{"compound": "K3Yb(OH)6", "space_group": "C2/c, monoclinic", "method": "r²SCAN", "volume of the conventional unit cell (64 atoms) [Å³]": 789.1, "volume per atom [Å³]": 12.33}
{"compound": "aluminium niobate (AlNbO4)", "space_group": "P-421m, tetragonal", "method": "r²SCAN", "unit cell volume [Å³]": 123.8, "number of formula units Z": 2, "volume per atom [Å³]": 10.32}
{"compound": "tetragonal caesium superoxide", "method": "revTPSS", "volume of the conventional unit cell (Z = 2) [Å³]": 150.7}
{"compound": "CaPbSn2Cl8", "space_group": "P-1, triclinic", "method": "r2SCAN+rVV10", "volume of the conventional unit cell [Å³]": 351.4, "number of atoms in the cell": 12}
{"compound": "MnIr4", "space_group": "I4/m, tetragonal", "method": "r²SCAN", "cell volume [Å³]": 140.2, "number of atoms in the cell": 10}
{"compound": "Pt6AsS11", "space_group": "P2/m, monoclinic", "method": "r²SCAN", "unit cell volume (Z = 2) [Å³]": 728.3}
{"compound": "VTaO5", "space_group": "C2/c, monoclinic", "method": "GGA-PBEsol", "conventional cell volume (28 atoms) [Å³]": 412.6, "volume per atom [Å³]": 14.74}
{"compound": "arsenic monofluoride (AsF)", "space_group": "P21, monoclinic", "method": "r2SCAN+rVV10", "conventional cell volume (Z = 36) [Å³]": 1316}
{"compound": "MgYAgCu", "space_group": "F-43m, cubic", "method": "r²SCAN", "cell volume [Å³]": 315.2, "number of atoms in the cell": 16}
{"compound": "Y3SnC", "space_group": "Pm-3m", "method": "r²SCAN", "unit cell volume (Z = 1) [Å³]": 116.7, "volume per atom [Å³]": 23.34}
{"compound": "Ca2Pt8Si", "space_group": "Amm2", "method": "r²SCAN", "cell volume (Z = 2) [Å³]": 399.3}
{"compound": "ZnGeAsP", "space_group": "Cc, monoclinic", "method": "HSE06", "volume of the unit cell (16 atoms) [Å³]": 342.2}
{"compound": "HfSnS4", "space_group": "P2/m, monoclinic", "method": "PET-MAD-S 1.6+D3(BJ) (machine-learned potential)", "unit cell volume (6 atoms) [Å³]": 136.3}
{"compound": "CuNiTe2", "space_group": "P-3m1, trigonal", "method": "PET-OMat-S (machine-learned potential)", "cell volume [Å³]": 78.37, "number of formula units Z": 1, "volume per atom [Å³]": 19.59}
{"compound": "Cs3P2Cl9", "space_group": "P-3m1", "method": "r2SCAN+rVV10", "cell volume (14 atoms) [Å³]": 401.2}
{"compound": "trilithium vanadate (Li3VO4)", "space_group": "I-42m, tetragonal", "method": "HSE06", "unit-cell volume (Z = 2) [Å³]": 168.4}